Calculated properties

Q: What does r2SCAN+U give for monoclinic SrMnP$_{2}$O$_{7}$ [P2$_{1}$/c, #14]?
A: The compression modulus is 68 GPa.

Q: What does PET-MAD-S 1.6 (machine-learned potential) give for rhombohedral PbSi$_{8}$C [R3m, #160] (remark: without LO-TO splitting)?
A: The top zone-centre optical mode is 754 cm-1.

Q: What does r2SCAN+rVV10 give for trigonal LaGeI [P$\bar{3}$m1, #164]?
A: The N(E$_{F}$) is 0.36 per eV per atom.

Task: estimate the r2SCAN+U result for orthorhombic MnTi$_{2}$NbO$_{8}$ [Cmmm, #65].
Answer: volume per atom 10.8 Å³/atom